## Nb4Fe5Sb4 in #215
r²SCAN results
density: 8.77 g/cm³
energy above competing phases: 139 meV/atom
cohesive energy: 4.65 eV/atom
states at Fermi level: 0.15 per eV per atom

## CsNa2F3 in #71
r²SCAN results
density: 3.78 g/cm³
energy above competing phases: 28 meV/atom
cohesive energy: 3.80 eV/atom

## RaCaF4 in #36
r2SCAN+rVV10 results
density: 5.26 g/cm³
energy above competing phases: 58 meV/atom
cohesive energy: 5.36 eV/atom

## amorphous 73.4HfO2·23.4Al2O3·3.2Y2O3
r2SCAN+rVV10 results
remark: a learned potential made the glass
density: 7.403 g/cm³
Young's modulus: 152.127 GPa
mean coordination of the cations: 5.757
mean bond length: 2.030 Å
formation energy: -3.563 eV/atom

## amorphous In14Ge25As20Se41
r2SCAN+rVV10 results
remark: a learned potential made the glass
density: 5.109 g/cm³
Young's modulus: 35.628 GPa
mean coordination: 3.200
mean bond length: 2.546 Å
formation energy: -0.205 eV/atom

## half-Heusler TiPtGe in F-43m
r²SCAN results
density: 9.97 g/cm³
energy above competing phases: -235 meV/atom
cohesive energy: 5.71 eV/atom

## AgAuSnTiTe4 in #5
r²SCAN results
density: 6.151 g/cm³
mean distance to the nearest neighbour: 2.702 Å
mean distance from Ag to its 4 nearest neighbours: 2.818 Å
mean distance from Au to its 4 nearest neighbours: 2.766 Å

## TlAgCd2Se4 in #8
r²SCAN results
density: 6.09 g/cm³
energy above competing phases: 20 meV/atom
cohesive energy: 2.64 eV/atom

## LiRu7Rh4 in P3m1
GGA-PBEsol results
density: 11.64 g/cm³
energy above competing phases: 24 meV/atom
states at Fermi level: 0.94 per eV per atom

## alpha-Ga2O3
r²SCAN results
density: 6.46 g/cm³
energy above competing phases: 18 meV/atom
cohesive energy: 4.91 eV/atom
experiment: density = 6480 kg/m³ (α); Ga2O3 (C2/m): cohesive energy = 4.94 eV per atom (heats of formation)

## Bi4Sb3Te in #6
vdW-DF-cx results
density: 8.60 g/cm³
states at Fermi level: 0.53 per eV per atom

## Zn2AlO2N in #36
r2SCAN+rVV10 results
density: 5.03 g/cm³
energy above competing phases: 22 meV/atom
cohesive energy: 4.65 eV/atom

## NaSr2Se in #129
r²SCAN results
density: 2.92 g/cm³
energy above competing phases: 38 meV/atom
cohesive energy: 2.95 eV/atom
states at Fermi level: 0.47 per eV per atom

## amorphous (In2O3)0.37(SnO2)0.342(ZnO)0.288
r2SCAN+rVV10 results
remark: a learned potential made the glass
density: 6.68 g/cm³

## MgCoSe3 in #12
r2SCAN+rVV10 results
density: 5.46 g/cm³
cohesive energy: 3.65 eV/atom

## ordered Hf0.2Ti0.8N in #139
r²SCAN results
density: 7.31 g/cm³
energy above competing phases: 29 meV/atom
cohesive energy: 6.81 eV/atom
states at Fermi level: 0.43 per eV per atom

## ZrTa2SnC2 in #166
r²SCAN results
density: 10.78 g/cm³
energy above competing phases: 56 meV/atom
cohesive energy: 7.34 eV/atom
states at Fermi level: 0.44 per eV per atom

## Sc5Te3 in #62
r²SCAN results
density: 5.49 g/cm³
energy above competing phases: 46 meV/atom
cohesive energy: 4.35 eV/atom
states at Fermi level: 0.74 per eV per atom

## ordered SrS0.25Se0.75 in #47
r²SCAN results
density: 4.279 g/cm³
mean distance to the nearest neighbour: 3.088 Å
lattice constant a: 4.393 Å
lattice constant b: 6.221 Å
lattice constant c: 8.795 Å
mean distance from Sr to its 6 nearest neighbours: 3.109 Å

## HfZr3Pd in I4mm
r²SCAN results
density: 8.78 g/cm³
energy above competing phases: 44 meV/atom
cohesive energy: 5.77 eV/atom
states at Fermi level: 0.94 per eV per atom

## HfZrCr2Mo2 in Imm2
r²SCAN results
density: 9.507 g/cm³
mean distance to the nearest neighbour: 2.725 Å
lattice constant a: 5.150 Å
lattice constant b: 5.259 Å
lattice constant c: 7.294 Å
mean distance from Cr to its 6 nearest neighbours: 2.586 Å

## ordered AgIn0.5Ga0.5Se2 in #82
HSE06 results
density: 5.576 g/cm³
mean distance to the nearest neighbour: 2.509 Å
lattice constant a: 6.092 Å
lattice constant c: 11.49 Å
mean distance from the Ga site to its 4 nearest neighbours: 2.426 Å

## CrGe4 in #51
r²SCAN results
density: 5.39 g/cm³
energy above competing phases: 47 meV/atom
cohesive energy: 3.76 eV/atom
states at Fermi level: 0.05 per eV per atom

## ordered In0.5Al0.5N in #33
r2SCAN+rVV10 results
density: 5.57 g/cm³
energy above competing phases: 10 meV/atom
cohesive energy: 4.90 eV/atom